Calculated properties

monoclinic LaTaO4, hydrogen at an interstitial site by DD-RSH-CAM → transition level (+/−) above E_v 5.03 eV, transition level (+/−) below E_c 1.15 eV
4H-SiC, arsenic at the silicon position next to a vacancy on the silicon sublattice by HSE06 (remark: As_Si–v_Si(0) can rearrange into a lower defect; As_Si–v_Si can rearrange into a lower defect) → acceptor ionization energy (0/−) 1.86 eV, acceptor level (0/−) below E_c 1.29 eV
2H-WS2 in P63/mmc, interstitial W by HSE06 (remark: further charges may be stable) → double donor level (2+/+) above E_v 1.00 eV, double donor level (2+/+) below E_c 0.66 eV, donor level (+/0) above E_v 1.26 eV, donor ionization energy (+/0) 0.40 eV
CaMgSi2O6 in C2/c, interstitial H by r²SCAN with HSE06 band edges → transition level (+/−) above E_v 3.94 eV, transition level (+/−) below E_c 2.56 eV
Sm3Au3Bi4 in I-43d, Au on Sm's site by r²SCAN+rVV10 with HSE06 band edges (remark: further charges may be stable; 4f levels left out) → acceptor ionization energy (0/−) 0.01 eV, acceptor level (0/−) below E_c 0.76 eV, double acceptor level (−/2−) above E_v 0.04 eV, double acceptor level (−/2−) below E_c 0.73 eV
SiP2O7 in P63/m, #176, vanadium at the silicon position by HSE06 → triple acceptor level (2−/3−) above E_v 8.01 eV, triple acceptor level (2−/3−) below E_c 0.18 eV
Pb2ZrTiO6 in P4mm, Tl on Pb's site by r²SCAN with HSE06 band edges → transition level (+/−) above E_v 0.85 eV, transition level (+/−) below E_c 2.62 eV
chalcopyrite GaAlP2, phosphorus on the gallium site by r²SCAN with HSE06 band edges → double donor level (2+/+) above E_v 1.04 eV, double donor level (2+/+) below E_c 1.24 eV, donor level (+/0) above E_v 1.48 eV, donor ionization energy (+/0) 0.81 eV, acceptor ionization energy (0/−) 2.04 eV, acceptor level (0/−) below E_c 0.25 eV
KNaSmTaO5 in P4/nmm, #129, vacancy on the sodium sublattice by HSE06 (remark: 4f levels left out) → triple donor level (3+/2+) above E_v 0.29 eV, triple donor level (3+/2+) below E_c 4.78 eV
a-Al20La20O60, yttrium at the lanthanum position, mean value for the sites sampled by HSE06 (remark: this method failed its lab check; a learned potential made the glass; the carrier often lies away from the defect) → donor level (+/0) above E_v 0.84 eV, donor ionization energy (+/0) 4.43 eV, acceptor ionization energy (0/−) 4.87 eV, acceptor level (0/−) below E_c 0.39 eV
Al4CO4 in Cmc21, O on C's site by r²SCAN with HSE06 band edges → double donor level (2+/+) above E_v 2.99 eV, double donor level (2+/+) below E_c 2.19 eV, donor level (+/0) above E_v 3.03 eV, donor ionization energy (+/0) 2.16 eV, acceptor ionization energy (0/−) 4.96 eV, acceptor level (0/−) below E_c 0.23 eV
orthorhombic SiAs2, selenium at the arsenic position, 4h site at (0.05, 0.89, 0.5) by HSE06 → donor level (+/0) above E_v 1.46 eV, donor ionization energy (+/0) 0.04 eV
CuSbS3 in R-3, #148, magnesium at the copper position by r²SCAN+rVV10 with HSE06 band edges → donor level (+/0) above E_v 0.86 eV, donor ionization energy (+/0) 0.01 eV
Cu2O in Pn-3m, Mg on Cu's site by r²SCAN with HSE06 band edges (remark: further charges may be stable) → donor level (+/0) above E_v 1.88 eV, donor ionization energy (+/0) 0.15 eV
antifluorite Mg2C, copper at the magnesium position by HSE06 → acceptor ionization energy (0/−) 0.24 eV, acceptor level (0/−) below E_c 1.16 eV
Ba2MgGa2P4 in C2/m, #12, hydrogen at an interstitial site by HSE06 (remark: further charges may be stable) → transition level (+/−) above E_v 0.90 eV, transition level (+/−) below E_c 0.01 eV